Calculated properties

DFT-PBE gives CdMg4S4Te (R3m) a volume of the conventional unit cell (hexagonal axes) of 769.9 Å³ and a number of formula units Z of 3.

AM05 gives Sc2O2Se (P-3m1) a unit-cell volume (Z = 1) of 70.49 Å³.